{"formula": "Na2Co(CO3)(SO4)", "sg": "No. 4", "xc": "r2SCAN+U shifted to the HSE06 gap", "refractive index at long wavelengths": 1.55, "electronic permittivity": 2.42, "refractive index at 589 nm": 1.57, "birefringence at long wavelengths": 0.094, "birefringence at 589 nm": 0.100, "Abbe number": 61}
{"formula": "Fe3Ni2", "sg": "No. 71", "xc": "r2SCAN meta-GGA", "volume [Å³ per atom]": 11.4}
{"formula": "Co2Zn2Ge", "sg": "No. 164", "xc": "r2SCAN meta-GGA", "net moment [μB per atom]": 0.00}
{"formula": "C15H15N3O5S", "sg": "No. 2", "xc": "r2SCAN+rVV10", "electron mass (at 9° from a) [m_e]": 9.7, "electron mass (at 10° from the normal to the ab plane) [m_e]": 41}
{"formula": "VCr3Ir4", "sg": "I4/mmm", "xc": "r2SCAN + SOC", "magnetic anisotropy constant [MJ/m³]": -7.73, "magnetic anisotropy energy [meV per magnetic atom]": -1.8}
{"formula": "CuC4NH3I", "sg": "No. 2", "xc": "r2SCAN+rVV10", "energy of formation [eV per atom]": -0.04}
{"formula": "CeHf3O8", "sg": "P1", "case": "neutral Ce vacancy, Ce-rich", "xc": "r2SCAN meta-GGA", "defect formation energy [eV]": 15.05}
{"formula": "Rh6IrPt", "sg": "No. 123", "xc": "TM", "density of states within about 0.2 eV of the Fermi level [states/eV per atom]": 1.286}
{"formula": "MgScCrS4", "sg": "Imma", "xc": "r2SCAN meta-GGA", "mean on site force constant (Mg) [N/m]": 107, "mean on site force constant (Sc) [N/m]": 146, "mean on site force constant (Cr) [N/m]": 166, "mean on site force constant (S) [N/m]": 134}
{"formula": "VP2S6", "sg": "No. 146", "case": "freestanding sheet, layer count 2", "xc": "r2SCAN+rVV10", "cleavage energy [J/m²]": 0.29}
{"formula": "Ni3AlSn", "sg": "No. 62", "xc": "r2SCAN meta-GGA", "energy of formation [eV per atom]": -0.33}
{"formula": "Rb2SnSeS2", "sg": "C2/m", "xc": "r2SCAN+rVV10", "hole mass (along b) [m_e]": 0.99, "hole mass (at 16° from the normal to the ab plane) [m_e]": 3.8, "hole mass (at 16° from a) [m_e]": 7.1}
{"formula": "Ag3MnBr2F6", "sg": "No. 12", "xc": "r2SCAN+U", "field gradient Vzz (Mn) [×10²¹ V/m²]": -1.43, "field gradient's asymmetry (Mn)": 0.41, "quadrupole coupling size (Mn) [MHz]": 11.4, "highest NQR line (Mn) [MHz]": 3.32, "field gradient Vzz (Br) [×10²¹ V/m²]": 22.1, "field gradient's asymmetry (Br)": 0.36}
{"formula": "Na2LiRhH6", "sg": "No. 164", "case": "ε_biax = +1.6% in the (0001) plane", "xc": "HSE06+BSE", "energy of the lowest bright exciton [eV]": 3.668, "refractive index at 589 nm with excitons": 2.047}
{"formula": "YIn", "sg": "No. 123", "xc": "r2SCAN meta-GGA", "net moment [μB per atom]": 0.00}
{"formula": "Re17Fe12", "sg": "No. 217", "xc": "r2SCAN meta-GGA", "bulk modulus [GPa]": 299}
{"formula": "Ca3MoN4", "sg": "No. 31", "case": "300 K", "xc": "r2SCAN meta-GGA", "lattice thermal conductivity [W/(m K)]": 10, "isotopically pure lattice thermal conductivity [W/(m K)]": 10, "lattice thermal conductivity in 100 nm grains [W/(m K)]": 6.3, "lattice thermal diffusivity [mm²/s]": 5.2, "isochoric heat capacity [MJ/(m³ K)]": 1.94, "heat capacity weighted anharmonic linewidth percent of frequency": 1.6}
{"formula": "VRh4Ge2", "sg": "No. 166", "xc": "r2SCAN meta-GGA", "largest spin moment within a sphere [μB]": 1.13}
{"formula": "Li4PbTiO6", "sg": "No. 5", "xc": "r2SCAN meta-GGA", "nearest neighbours (Ti–O) [Å]": 1.95, "nearest neighbours (Li–O) [Å]": 2.02, "nearest neighbours (Pb–O) [Å]": 2.15}
{"formula": "NaNpO4", "sg": "No. 65", "xc": "r2SCAN meta-GGA", "hole mass (along a) [m_e]": 2.5, "hole mass (along c) [m_e]": 3.7, "hole mass (along b) [m_e]": 31}
{"formula": "Pd3Pt2", "sg": "No. 139", "xc": "r2SCAN meta-GGA", "colour CIELAB (L*)": 89, "colour CIELAB (a*)": 1, "colour CIELAB (b*)": 4, "colour CIELAB (C*)": 4}
{"formula": "Pr2O2S (01-11)/SnO2 (100) stack", "xc": "r2SCAN+rVV10", "work of separation [J/m²]": 0.930, "shortest distance across [Å]": 2.03, "interface dipole [eV]": -0.962}
{"formula": "ZnGa2GeP4", "sg": "No. 121", "case": "(103) surface", "xc": "r2SCAN meta-GGA", "surface energy [J/m²]": 0.98}
{"formula": "C10H12Br8MnN6", "sg": "No. 2", "xc": "r2SCAN+rVV10", "mean Bader basin volume (Mn) [Å³]": 14.6, "mean Bader basin volume (C) [Å³]": 8.7, "mean Bader basin volume (N) [Å³]": 15.3, "mean Bader basin volume (H) [Å³]": 3.7, "mean Bader basin volume (Br) [Å³]": 38.4}